First-principles data

| Compound | Symmetry | Case | Theory | Remark | Theoretical band gap [eV] |
|---|---|---|---|---|---|
| ZnBeSeTe | P3m1 | - | PBE0 | - | 2.78 |
| monoclinic K₃Sr₂RuO₆ | C2/m, monoclinic | - | HSE06 | - | 3.06 |
| rhombohedral Pd₃SnSe₅ | R3, rhombohedral | - | PBEsol | - | 0.00 |
| tetragonal Ti₃Mo₂Ni | P4/mmm, tetragonal | - | HSE06 | - | 0.00 |
| monoclinic Tl₂TaCl₆ | C2/m, monoclinic | - | HSE06 | - | 1.30 |
| triclinic KAc(SO₄)₂ | P1̄, triclinic | - | HSE06 | - | 7.88 |
| triclinic AlIn₃P₂AsSb | P1, triclinic | ε_[010] = +1%, uniaxial | SCAN | - | 0.73 |
| Au3Cu2 | I4/mmm | (110) surface, 8.0 Å film | HSE06 | - | 0.00 |
| (112̄0)-oriented rhombohedral CuHfNS surface | R3̄m, rhombohedral | 3.6 Å thick film | HSE12 | - | 2.21 |
| triclinic Hf₂ON₂ | P1, triclinic | - | HSE06 | - | 3.18 |
| CsCl-type RhIn | - | (110)-plane biaxial strain: -1.6% | OFR2 | - | 0.00 |
| cubic Ta₂NbRe | Fm3̄m, cubic | - | rev-vdW-DF2 | - | 0.00 |
| hexagonal ScFe₄B | P6/mmm, hexagonal | - | r2SCAN | - | 0.00 |
| monoclinic Li₂BeB₂O₅ | C2/c, monoclinic | - | HSE06 | - | 7.53 |
| potarite (PdHg) | P4/mmm, tetragonal | - | HSE06 | - | 0.00 |
| Cu2SiSe3 | Cc | -0.8% biaxial strain in the (010) plane | HSE06 | - | 1.48 |
| orthorhombic CdZn₃Se₃Te | Pmm2, orthorhombic | ε_[010] = +1.2%, uniaxial | LDA+U | - | 0.71 |
| monoclinic BaB₂S₄ | Cc, monoclinic | - | HSE06 | - | 3.59 |
| monoclinic Tm(OH)₂Br | P2₁/m, monoclinic | - | HSE06 | 4f levels left out | 5.28 |
| monoclinic SbTeSe₄ | P2/m, monoclinic | - | OFR2 | - | 0.00 |
| SrPt₂CuSi₂ | - | (101̄0) slab, thickness ≈ 11 Å, indices referred to the ordered cell | HSE12 | - | 0.00 |
| hexagonal GaBr₂I | P6₃/mmc, hexagonal | (112̄0) biaxial strain, ε_∥ = -1.5%, ε_⊥ = 0 | HSE06 | - | 1.71 |
| InAl2P2As | P3m1 | +3% biaxial strain in the (10-10) plane | B1WC | - | 1.25 |
| monoclinic Sr₃LaCo₂Ta₂O₁₂ | Pm, monoclinic | - | HSE06 | - | 1.97 |